Calculated properties

formula & symmetry & case & functional & remark & electron mobility averaged over all directions at 300 K [cm2/V·s] & electron mobility along the stress direction at 300 K [cm2/V·s] \\
\hline
2H-molybdenum ditelluride & #194 & -0.5% uniaxial strain along [0001] & PBEsol on HSE06 bands + SOC & doubtful & 152.2 & 161.1 \\